{"compound": "hexagonal CuScSi", "space_group": "P63mc", "method": "DFT (r2SCAN)", "total spin moment [μB per formula unit]": 0.00}
{"compound": "Fe3GaB", "space_group": "C2/m", "method": "DFT (r2SCAN)", "total magnetic moment [μB per formula unit]": 0.00}
{"compound": "cubic CrKTe2", "space_group": "Fd-3m", "method": "r2SCAN+rVV10", "net moment per formula unit [μB]": 3.0}
{"compound": "tetragonal FeMgLa2Ca", "space_group": "P4/mmm", "method": "DFT (r2SCAN)", "magnetic moment per formula unit [μB]": 0.00}
{"compound": "Ga5Sm3O12 garnet", "method": "DFT (r2SCAN)", "remark": "4f moments left out", "total magnetic moment per formula unit [μB]": 0.00}
{"compound": "monoclinic Cr3La2O9", "space_group": "C2/m", "method": "DFT (r2SCAN)", "net magnetic moment [μB/formula unit]": 0.00}
{"compound": "orthorhombic CrAlMgO4", "space_group": "Imma", "method": "DFT (r2SCAN)", "magnetic moment per formula unit [μB]": 0.00}
{"compound": "monoclinic Zr3Sc2Ge4", "space_group": "P21/c", "method": "DFT (r2SCAN)", "total spin moment [μB per formula unit]": 0.00}
{"compound": "MoFe2B4", "space_group": "Immm", "method": "DFT (PBEsol)", "remark": "other calculations of this phase find no net moment", "total spin moment per formula unit [μB]": 1.35}
{"compound": "tetragonal InHg2AgTe4", "space_group": "I-42m", "method": "HSE06+D3", "total spin moment per formula unit [μB]": 0.00}
{"compound": "SrZn7O8", "space_group": "P3m1", "method": "hybrid DFT (HSE06)", "magnetic moment [μB/formula unit]": 0.00}
{"compound": "Fe2Pd3Pt2Ni", "space_group": "Pmm2", "method": "r2SCAN-L", "remark": "another spin order may be lower", "total spin moment [μB/formula unit]": 7.92}
{"compound": "tetragonal CaN2H4", "space_group": "I41/amd", "method": "r2SCAN+rVV10", "net moment per formula unit [μB]": 0.00}
{"compound": "monoclinic InLuCs2Br6", "space_group": "P21/c", "method": "r2SCAN+rVV10", "net magnetic moment [μB/formula unit]": 0.00}
{"compound": "hexagonal MoV2S4Se2", "space_group": "P-6m2", "method": "DFT (LDA)", "remark": "another spin order may be lower", "total magnetic moment per formula unit [μB]": 1.30}
{"compound": "orthorhombic Rh2CaO4", "space_group": "Pnma", "method": "DFT (r2SCAN)", "total spin moment [μB/formula unit]": 0.00}
{"compound": "TlBiSe2", "space_group": "R3m", "method": "DFT (r2SCAN)", "magnetic moment [μB/formula unit]": 0.00}
{"compound": "rhombohedral Bi2CaSeS3", "space_group": "R3m", "method": "HSE06+D3", "total spin moment per formula unit [μB]": 0.00}
{"compound": "monoclinic MoN16S15F48", "space_group": "Cm", "method": "HSE06+D3", "net moment [μB/formula unit]": 0.00}
{"compound": "trigonal ZnNa2Rb3F9", "space_group": "P-3m1", "method": "DFT (r2SCAN)", "total spin moment per formula unit [μB]": 2.00}
{"compound": "rhombohedral TiFe2MnO6", "space_group": "R-3", "method": "r2SCAN+U", "magnetic moment per formula unit [μB]": 0.00}
{"compound": "BaHf5Sn3", "space_group": "P4/mmm", "method": "DFT (r2SCAN)", "remark": "the magnetic order is undecided", "net moment per formula unit [μB]": 1.02}
{"compound": "Sc3Zr3MnAs2", "space_group": "P-62m", "method": "DFT (r2SCAN)", "total magnetic moment [μB per formula unit]": 1.34}
{"compound": "trigonal Pt2LaKO6", "space_group": "P312", "method": "r2SCAN+rVV10", "total spin moment per formula unit [μB]": 0.00}
{"compound": "YbCrO3", "space_group": "Pnma", "method": "r2SCAN+U", "total magnetic moment per formula unit [μB]": 0.00}
{"compound": "B2 FeCo", "method": "LDA (VWN)", "net moment [μB/formula unit]": 4.39}
{"compound": "monoclinic CoBa3O6", "space_group": "C2/m", "method": "DFT (LDA)", "remark": "another spin order may be lower", "total magnetic moment per formula unit [μB]": 2.95}
{"compound": "tetragonal Ti2S2F", "space_group": "I4/mmm", "method": "DFT (PBE)", "magnetic moment per formula unit [μB]": 0.00}
{"compound": "orthorhombic GaLiK2As2", "space_group": "Cmce", "method": "r2SCAN+rVV10", "total magnetic moment [μB per formula unit]": 0.00}
{"compound": "Gd2Bi2Ti3O12", "space_group": "Pc", "method": "r2SCAN+U", "total spin moment per formula unit [μB]": 0.00}
{"compound": "tetragonal NbCuAg2Se4", "space_group": "I-4", "method": "vdW-DF-cx", "net magnetic moment [μB/formula unit]": 0.00}
{"compound": "Tl3BeCl5", "space_group": "I4/mcm", "method": "r2SCAN+rVV10", "magnetic moment [μB per formula unit]": 0.00}